DFT results

## LiC$_3$O$_3$N$_3$H$_3$Cl (R3m)
r²SCAN+rVV10 results
layer strain when freed: 0.8 %
layer spacing in the crystal: 3.07 Å
shortest contact between layers: 2.08 Å